| formula | space group | system | functional | remark | result |
|---|---|---|---|---|---|
| chalcopyrite BeSnAs2 | - | O atom occupying an As lattice site (O_{As}) | r2SCAN with HSE06 band edges | - | unpaired electrons (charge +1) 0.00; unpaired electrons (charge 0) 1; unpaired electrons (charge -1) 0.00; unpaired electrons (charge -2) 1 |
| CaY2O4 | Cmcm | Li atom occupying a Ca lattice site (Li_{Ca}) | r2SCAN with HSE06 band edges | - | unpaired electrons (charge +1) 0.00; unpaired electrons (charge 0) 1; unpaired electrons (charge -1) 0.00 |
| Ag2CdZn3Ga2S8 | P1 | Co on Zn's site, site 1a at 0.99 0.5 0.76 | r2SCAN with HSE06 band edges | - | unpaired electrons (charge +1) 4; unpaired electrons (charge 0) 3; unpaired electrons (charge -1) 2 |
| GeS2 | P4_2/nmc | As atom occupying a Ge lattice site (As_{Ge}) | r2SCAN+rVV10 with HSE06 band edges | - | unpaired electrons (charge +1) 0.00; unpaired electrons (charge 0) 1; unpaired electrons (charge -1) 0.00 |
| CsSmSiS4 | P2_12_12_1 | N atom occupying a S lattice site (N_{S}), 4a (0.11, 0.25, 0.85) | r2SCAN+rVV10 with HSE06 band edges | - | unpaired electrons (charge +1) 0.00; unpaired electrons (charge 0) 1; unpaired electrons (charge -1) 0.00 |
| CaMgP2O7 | P-1 | Li atom occupying a Mg lattice site (Li_{Mg}) | r2SCAN with HSE06 band edges | further charges may be stable | unpaired electrons (charge 0) 1; unpaired electrons (charge -1) 0.00 |
| TiSiO4 | F-43m | interstitial Si (Si_{i}) | r2SCAN with HSE06 band edges | further charges may be stable | unpaired electrons (charge +2) 0.00; unpaired electrons (charge +1) 1; unpaired electrons (charge 0) 0.00 |
| La3Au3Bi4 | I-43d | interstitial La (La_{i}) | r2SCAN+rVV10 with HSE06 band edges | - | unpaired electrons (charge +4) 1; unpaired electrons (charge +2) 1 |
| Zn2Ge2AsP3 | C2 | P vacancy (V_{P}), 2b (0, 0.76, 0.5) | r2SCAN with HSE06 band edges | further charges may be stable | unpaired electrons (charge 0) 1; unpaired electrons (charge -1) 0.00 |
| rock-salt BaTe | Fm-3m | Na atom occupying a Ba lattice site (Na_{Ba}) | r2SCAN+rVV10 with HSE06 band edges | further charges may be stable | unpaired electrons (charge 0) 1; unpaired electrons (charge -1) 0.00 |
| Bi2SiO5 | Cmc2_1 | interstitial O (O_{i}) | r2SCAN with HSE06 band edges | further charges may be stable | unpaired electrons (charge +3) 1; unpaired electrons (charge +2) 0.00; unpaired electrons (charge 0) 0.00; unpaired electrons (charge -1) 1; unpaired electrons (charge -2) 0.00 |
| delafossite LaCuO2 | R-3m | interstitial Cu (Cu_{i}) | r2SCAN with HSE06 band edges | further charges may be stable | unpaired electrons (charge +1) 0.00; unpaired electrons (charge 0) 1; unpaired electrons (charge -1) 0.00 |